[DFT-PBEsol] tetragonal Mg6AlSn in P4/mmm: lowest zone-centre optic mode frequency (negative when imaginary) = 86.08 cm-1, mean coefficient of linear thermal expansion at T = 300 K = 22.77 10⁻⁶/K, average Grüneisen parameter at 300 K = 1.720, constant-pressure heat capacity (Cp) at 300 K = 197.12 J/(mol K), standard entropy at 298.15 K = 265.28 J/(mol K)
[DFT-r2SCAN] orthorhombic Al3GaP2As2 in Pmm2: lowest zone-centre optic mode frequency (negative when imaginary) = 89.60 cm-1, mean coefficient of linear thermal expansion at T = 300 K = 4.154 10⁻⁶/K, average Grüneisen parameter at 300 K = 0.624, constant-pressure heat capacity (Cp) at 300 K = 172.56 J/(mol K), standard entropy at 298.15 K = 197.92 J/(mol K)
[PET-OMAD-S (machine-learned potential)] MoAs in P-6m2: lowest zone-centre optic mode frequency (negative when imaginary) = 276.2 cm-1, mean coefficient of linear thermal expansion at T = 300 K = 7.531 10⁻⁶/K, linear thermal expansion coefficient perpendicular to the c axis at 300 K = 8.283 10⁻⁶/K, αc at 300 K = 6.029 10⁻⁶/K, average Grüneisen parameter at 300 K = 1.668, constant-pressure heat capacity (Cp) at 300 K = 46.28 J/(mol K)
[DFT-PBEsol] trigonal Sc3GaAl2N6 in P-3m1: lowest zone-centre optic mode frequency (negative when imaginary) = 97.92 cm-1, orientationally averaged electronic relative permittivity εr,∞ = 8.344, mean coefficient of linear thermal expansion at T = 300 K = 8.718 10⁻⁶/K, average Grüneisen parameter at 300 K = 1.934, constant-pressure heat capacity (Cp) at 300 K = 225.5 J/(mol K), standard entropy at 298.15 K = 193.7 J/(mol K)
[DFT-PBEsol] cubic CaSi2 (calcium disilicide) in P4332: lowest zone-centre optic mode frequency (negative when imaginary) = 60.81 cm-1, mean coefficient of linear thermal expansion at T = 300 K = 11.27 10⁻⁶/K, average Grüneisen parameter at 300 K = 1.277, constant-pressure heat capacity (Cp) at 300 K = 67.47 J/(mol K), standard entropy at 298.15 K = 86.64 J/(mol K)
[DFT-r2SCAN] cubic Mg6Ga2N in Fm-3m: lowest zone-centre optic mode frequency (negative when imaginary) = 84.28 cm-1, mean coefficient of linear thermal expansion at T = 300 K = 18.04 10⁻⁶/K, average Grüneisen parameter at 300 K = 1.538, constant-pressure heat capacity (Cp) at 300 K = 207.99 J/(mol K), standard entropy at 298.15 K = 254.52 J/(mol K)
[DFT-PBEsol] orthorhombic Ba3SiO in Imma: lowest zone-centre optic mode frequency (negative when imaginary) = 12.81 cm-1, mean coefficient of linear thermal expansion at T = 300 K = 11.92 10⁻⁶/K, average Grüneisen parameter at 300 K = 1.125, constant-pressure heat capacity (Cp) at 300 K = 121.15 J/(mol K), standard entropy at 298.15 K = 217.35 J/(mol K)
[DFT-r2SCAN] tetragonal In2Te5 (diindium pentatelluride) in I4/m: lowest zone-centre optic mode frequency (negative when imaginary) = 45.82 cm-1, mean coefficient of linear thermal expansion at T = 300 K = 12.41 10⁻⁶/K, linear thermal expansion coefficient perpendicular to the c axis at 300 K = 13.25 10⁻⁶/K, αc at 300 K = 10.72 10⁻⁶/K, average Grüneisen parameter at 300 K = 0.536, constant-pressure heat capacity (Cp) at 300 K = 171.71 J/(mol K)
[DFT-r2SCAN] cubic double perovskite barium magnesium tungstate (Ba2MgWO6): lowest zone-centre optic mode frequency (negative when imaginary) = 122.9 cm-1, mean coefficient of linear thermal expansion at T = 300 K = 9.861 10⁻⁶/K, average Grüneisen parameter at 300 K = 1.642, constant-pressure heat capacity (Cp) at 300 K = 201.4 J/(mol K), standard entropy at 298.15 K = 217.9 J/(mol K) [experimental value: linear thermal expansion coefficient 12 10⁻⁶/K (cubic perovskite, 298 to 1473 K)]
[DFT-r2SCAN] AgGaTe2 in P-4m2: lowest zone-centre optic mode frequency (negative when imaginary) = 39.78 cm-1, mean coefficient of linear thermal expansion at T = 300 K = 7.937 10⁻⁶/K, average Grüneisen parameter at 300 K = 0.841, constant-pressure heat capacity (Cp) at 300 K = 97.36 J/(mol K), standard entropy at 298.15 K = 179.60 J/(mol K) [experimental value: AgGaTe2 (I-42d): standard entropy 186.8 J/(mol K) (298 K, EMF); AgGaTe2 (chalcopyrite, I-42d): linear thermal expansion coefficient 9.12 10⁻⁶/K (301 K, average over axes, X-ray powder diffraction)]
[DFT-PBEsol] orthorhombic B4PAs2Sb in Pmm2: lowest zone-centre optic mode frequency (negative when imaginary) = 133.4 cm-1, mean coefficient of linear thermal expansion at T = 300 K = 3.934 10⁻⁶/K, average Grüneisen parameter at 300 K = 0.797, constant-pressure heat capacity (Cp) at 300 K = 136.64 J/(mol K), standard entropy at 298.15 K = 125.44 J/(mol K)
[DFT-PBEsol] wurtzite zinc monoselenide (ZnSe), under 1 GPa: lowest zone-centre optic mode frequency (negative when imaginary) = 52.63 cm-1, mean coefficient of linear thermal expansion at T = 300 K = 6.256 10⁻⁶/K, linear thermal expansion coefficient perpendicular to the c axis at 300 K = 6.386 10⁻⁶/K, αc at 300 K = 5.995 10⁻⁶/K, average Grüneisen parameter at 300 K = 0.733, constant-pressure heat capacity (Cp) at 300 K = 47.40 J/(mol K) [experimental value: ZnSe (F-43m) at ambient pressure: linear thermal expansion coefficient 7.1 10⁻⁶/K (273 K), linear thermal expansion coefficient 7.2 10⁻⁶/K (CVD), heat capacity 49 J/(mol K) (300 K); ZnSe (zincblende, F-43m) at ambient pressure: linear thermal expansion coefficient 7.6 10⁻⁶/K, Grüneisen parameter 0 (low-temperature limit, from thermal expansion)]
[PET-OMAD-S (machine-learned potential)] tetragonal In3AlSb4 in I-42m: lowest zone-centre optic mode frequency (negative when imaginary) = 42.94 cm-1, mean coefficient of linear thermal expansion at T = 300 K = 6.036 10⁻⁶/K, average Grüneisen parameter at 300 K = 0.652, constant-pressure heat capacity (Cp) at 300 K = 191.52 J/(mol K), standard entropy at 298.15 K = 333.36 J/(mol K)
[PET-OMAD-S (machine-learned potential)] cubic TiRuIrGa in F-43m: lowest zone-centre optic mode frequency (negative when imaginary) = 192.4 cm-1, mean coefficient of linear thermal expansion at T = 300 K = 7.853 10⁻⁶/K, average Grüneisen parameter at 300 K = 1.918, constant-pressure heat capacity (Cp) at 300 K = 93.68 J/(mol K), standard entropy at 298.15 K = 116.60 J/(mol K)
[DFT-PBEsol] trigonal GaAl2PAs2 in P3m1: lowest zone-centre optic mode frequency (negative when imaginary) = 61.34 cm-1, mean coefficient of linear thermal expansion at T = 300 K = 4.034 10⁻⁶/K, linear thermal expansion coefficient perpendicular to the c axis at 300 K = 3.930 10⁻⁶/K, αc at 300 K = 4.240 10⁻⁶/K, average Grüneisen parameter at 300 K = 0.553, constant-pressure heat capacity (Cp) at 300 K = 132.42 J/(mol K)